First-principles data

| formula | symmetry | theory | result |
|---|---|---|---|
| Nb₂TaTiGe₂ | P4mm, tetragonal | HSE06 | unit cell volume (6 atoms) 101.1 Å³; volume per atom 16.85 Å³ |
| Mg₂BaP₂O₈ | P-3, trigonal | PBEsol | volume of the conventional unit cell 197.9 Å³; number of atoms in the cell 13 |
| half-Heusler RhHfAs | - | SOGGA11 | volume of the conventional unit cell (12 atoms) 224.6 Å³ |
| Y-123 (Cu₃YBa₂O₇) | - | SCAN | unit cell volume 171.2 Å³; number of formula units Z 1 |